Computed values

Ti3MoIr in Cmcm by r2SCAN → DOS at the Fermi level 0.35 per eV per atom
wurtzite gallium nitride, vacancy-assisted diffusion of substitutional P on N sites, +1 charge state by r2SCAN → E_mig for 3D diffusion 4.38 eV, maximum E_saddle among steps that move the dopant 3.71 eV
C15 lanthanum dialuminide by r2SCAN (remark: without LO-TO splitting) → highest phonon wavenumber at q = 0 (without LO–TO splitting) 312 1/cm
Al12Pt7La2 in P-6, no. 174 by r2SCAN → spectral position of the reflectivity minimum 440 nm, reflectance at the dip 45 %
Mo2NbSe4Te2 in P-6m2, no. 187 by rev-vdW-DF2 → total magnetic moment per atom 0.1 μ_B/atom
KSbP2Se6 in P21, no. 4 by r²SCAN+rVV10 → elastic constant C46 3.2 GPa
CaNi4As3 in P4/mmm by r2SCAN → shear modulus of elasticity 42.9 GPa, E 114 GPa, negative ratio of transverse to axial strain 0.33, mass density 6.85 g/cm3, bulk modulus 111 GPa, universal elastic anisotropy (AU) 0.71
ordered MnFeHf0.5Zr0.5Si2 in C222, no. 21, shear strain of +3.6% between the [010] and [001] directions by SevenNet-0 (machine-learned potential) (remark: doubtful: it relaxed to a cell whose proportions differ from the given one's by over 8%) → lowest q = 0 optical phonon frequency ν_opt (minus sign if imaginary) 64.75 1/cm
vacancy-ordered double perovskite rubidium hexachloropalladate in Fm-3m, no. 225, (110) face, terminated by 2 Cl, with Rb2PdCl2 beneath, from the bulk band edges by HSE06 → valence band maximum below the vacuum level 8.1 eV
Al2NiLa6 in P-62m, no. 189 by r2SCAN → mean atomic volume 29 Å3/atom
Pt3P2S8 in P-3m1, no. 164 by HSE06 → optical dielectric constant 5.53, refraction index 2.35, Δn 0.058, R (below Eg) 0.163, electronic polarizability volume 44.2 Å³ per formula unit
Sc3CoAg2 in P4/mmm, on the lattice of Sc3CoCu2 by PBEsol+DMFT → computed VBM–CBM gap 0.0 eV
TiAs2-type hafnium diantimonide by r2SCAN → color coordinate L* 77, CIELAB red-green coordinate a* 1, b* (CIELAB color) 0.00, C*ab 1
ordered PbGe1.5Si1.5 in Pm, no. 6 by HSE06 → mean atomic volume 25 Å3/atom
KDyS2 in R-3m by r²SCAN+rVV10 shifted to the HSE06 gap → n(0) 2.15, optical dielectric constant 4.63, refractive index at 589 nm 2.25, birefringence in the long-wavelength limit 0.101, Δn at 589 nm 0.127, Abbe value 16
Bi2LaRb3S6 in C2/m, no. 12 by r²SCAN+rVV10 → bismuth 6s band centre (filled states only, valence band top at zero) -9.43 eV, number of 6p electrons per bismuth atom in filled states 2.1, number of 3p electrons per sulfur atom in filled states 4.9, sulfur 3p band centre (filled states only, valence band top at zero) -1.48 eV
Pa3Li3Se8 in R-3m, no. 166 by r²SCAN+rVV10 → spin contribution to the total magnetic moment with SOC 1.75 μB per formula unit
ThB6 (thorium hexaboride) in Pm-3m, no. 221 by r2SCAN → total magnetic moment per atom 0.0 μ_B/atom
monoclinic ZrTe3(001) on a perovskite YScO3(001) substrate by r²SCAN+rVV10 with HSE06 band edges (remark: this method failed a lab check: a barrier's change between two metals on one substrate) → electron barrier height 4.76 eV, hole barrier height 1.55 eV
a-Ta2O5-SiO2-ZrO2-Y2O3 (28.9 mol% ZrO2, 25 mol% Ta2O5 and 6.6 mol% Y2O3, balance SiO2) by r²SCAN+rVV10 (remark: a learned potential made the glass) → ρ 5.50 g/cm3
vertical HfSSe/ZrSSe heterostructure of monolayers by r²SCAN+rVV10 with HSE06 band edges (remark: this method failed a lab check: barrier for holes) → valence band discontinuity ΔEv (positive if higher in ZrSSe) -0.117 eV
Mo4GaTe4Se4 in F-43m, no. 216 by r²SCAN and PBEsol+U → low-frequency dielectric constant 15
Co6Fe5Mn in Immm, no. 71 by r2SCAN → logarithmic volume derivative of the magnetic moment 0.33, bulk modulus 198 GPa
MgK2Cl4 in I4/mmm, no. 139 by r²SCAN+rVV10 and r²SCAN → αe 4.29, electron-polaron binding energy Eb 116 meV, conduction-band polaron mass 1.2 mₑ, Fröhlich coupling constant α for holes 10.3, effective longitudinal optical phonon frequency 25 meV
NiIrCuAl in F-43m by r2SCAN → bulk modulus B0 217 GPa
Ca2LaGe4 in Immm by r2SCAN → elastic constant C44 35.6 GPa, elastic constant C55 28.2 GPa, elastic constant C66 56.0 GPa
BaTeS2 in Imm2, no. 44 by r²SCAN+rVV10 → me* 1.40 mₑ
YVO4 (yttrium orthovanadate) in Cmcm, no. 63 by HSE06 → computed minimum direct band gap 4.843 eV [expt.: YVO4 (I41/amd): band gap = 3.5 eV]
Sr2FeMoO6 (strontium ferromolybdate) in P21/c, no. 14 by r²SCAN+U → number of 3d electrons per iron atom in filled states 5.7, iron 3d band centre (filled states only, valence band top at zero) -6.76 eV, number of 4d electrons per molybdenum atom in filled states 3.5, molybdenum 4d band centre (filled states only, valence band top at zero) -5.29 eV, number of 2p electrons per oxygen atom in filled states 5.1, oxygen 2p band centre (filled states only, valence band top at zero) -3.91 eV
C18H9Cl2F3N4O in P21 by r²SCAN+rVV10 → energy above the convex hull 335 meV atom⁻¹, E_coh per atom 5.24 eV per atom, mass density 1.68 g/cm3
SnHoRbTe3 in P21/m, no. 11 by r²SCAN+rVV10 (remark: 4f levels left out) → energy above the convex hull 22 meV atom⁻¹, mass density 5.51 g/cm3, formation energy with SOC -1.154 eV per atom
GaCo4CuS8 in F-43m, no. 216 by HSE06 with spin–orbit coupling → intrinsic conductivity per unit relaxation time (σ/τ) at T = 900 K 0.0014 ×10¹⁸ per Ω m s